Calculated properties

MgAu2SiSSe3 in #8 by DFT-PBEsol => unit cell volume 369.9 Å³, number of formula units Z 2
ulexite (NaCaB5O6(OH)6·5H2O) by revPBE => cell volume (80 atoms) 764.0 Å³
KAgSnF6 in #149 by DFT-PBEsol => cell volume V 164.9 Å³, number of formula units Z 1
MgZnO2 in #156 by revPBE => volume of the unit cell (12 atoms) 152.0 Å³
LiO4Cl in #121 by DFT-r2SCAN => unit cell volume 137.9 Å³, number of atoms in the cell 12
Sc2GeO4 in Fd-3m by DFT-r2SCAN => cell volume V 737.5 Å³, number of formula units Z 8, volume per atom 13.17 Å³
BaSrCa2N8 in #3 by DFT-PBEsol => cell volume V 172.7 Å³, number of atoms in the cell 12, volume per atom 14.39 Å³
zinc-blende InP in F-43m by BLYP => volume of the unit cell (8 atoms) 223.9 Å³
NaGaSe2 in #122 by PET-OMat-S+D3(BJ) (machine-learned potential) => volume of the conventional unit cell 411.4 Å³, number of formula units Z 4
CoAgRu6 in #10 by DFT-r2SCAN (remark: doubtful) => volume of the conventional unit cell (Z = 1) 110.3 Å³, volume per atom 13.79 Å³
CaLaLiIn in #131 by PET-MAD-S 1.6 (machine-learned potential) => conventional cell volume (8 atoms) 232.1 Å³
NdMgAg2 in #166 by DFT-r2SCAN => unit cell volume (hexagonal axes, Z = 3) 271.2 Å³
Sn5Ge3 in #215 by DFT-PBEsol => unit-cell volume 240.9 Å³, number of atoms in the cell 8
Hf5NbC4 in #164 by DFT-PBEsol => cell volume V 145.3 Å³, number of atoms in the cell 10
RbFeMo2O8 in #164 by BLYP => conventional cell volume (12 atoms) 234.1 Å³
Hg9Li in Pmmm by DFT-r2SCAN => unit cell volume 244.6 Å³, number of formula units Z 1, volume per atom 24.46 Å³
Nb6Mo2CoNi3Cu4 in Fmm2 by DFT-r2SCAN => unit cell volume 923.8 Å³, number of atoms in the cell 64
Pt6Ag3AuCu4 in #1 by DFT-PBEsol => unit cell volume 202.9 Å³, number of formula units Z 1, volume per atom 14.50 Å³
MgHfGeO5 in #36 by r2SCAN+D3(BJ)-ATM => cell volume V (Z = 4) 380.0 Å³, volume per atom 11.88 Å³
Ba2Pt4AgIn3 in P-4m2 by DFT-r2SCAN => volume of the conventional unit cell (Z = 1) 241.3 Å³, volume per atom 24.13 Å³
MgCd2Be2Te5 in #119 by DFT-PBEsol => cell volume (Z = 2) 575.0 Å³, volume per atom 28.75 Å³
VRe in #221 by mBEEF => conventional cell volume 27.09 Å³, number of formula units Z 1, volume per atom 13.54 Å³
LuScO3 in C2/m by WC => conventional cell volume (Z = 4) 258.7 Å³
LiMn2(PO4)2 in P21 by r2SCAN+U => conventional cell volume (26 atoms) 292.2 Å³, volume per atom 11.24 Å³